## Ca3AlGe2 (Pnma)
r2SCAN results
aluminum electric field gradient (V_zz): 1.00 ×10²¹ V/m²
asymmetry parameter of the electric field gradient at Al: 0.08
magnitude of C_Q(Al): 3.55 MHz
highest Al NQR frequency: 1.06 MHz

## Sc2IrO6 (P4_2/mnm, tetragonal), double counting: following, bands: r2scan, kelvin: 600
r2SCAN+DMFT at 600 K with no U on the anions, paramagnetic results
computed paramagnetic-phase band gap from dynamical mean-field theory: 0.0 eV
DMFT mass enhancement: 1.34
Sommerfeld parameter γ per f.u. in dynamical mean-field theory (DMFT): 18.7 mJ/(mol K²)
largest long-lived local moment along one axis in paramagnetic DMFT: 0.50 μB
largest equal-time local moment along one axis in DMFT: 1.567 μB

## Fe2Ti2O7 (C2/m, monoclinic)
HSE06 results
computed VBM–CBM gap: 3.66 eV
experiment: Fe2Ti2O7 (phase not stated): optical gap 2.5 eV

## Na2ScO6I (R-3, rhombohedral)
r2SCAN results
electron effective mass: 0.70 m_e

## amorphous MgAl2O4, interstitial Cu
HSE06 results
remark: this method missed its lab check; a learned potential made the glass; often inside a band
std. dev. over sites, vertical level vs. VBM, 0 → -1: 0.21 eV

## MoBe2C2 (P-3m1, trigonal)
r2SCAN+rVV10 results
calculated density: 5.61 g cm⁻³
energy relative to the most stable decomposition products: 142 meV per atom
atomization energy per atom: 5.94 eV per atom
total DOS at the Fermi energy: 0.18 per eV per atom

## IrO2 (P4_2/mnm, tetragonal), +3.38% shear strain between [100] and [001]
HSE06 results
frequency of the lowest Γ-point optical mode (negative values denote imaginary frequencies): 190.5 1/cm

## Xe (P6_3/mmc, hexagonal), at 3 GPa
SevenNet-l3i5+D3(BJ) (machine-learned potential) results
frequency of the lowest Γ-point optical mode (negative values denote imaginary frequencies): 26.94 1/cm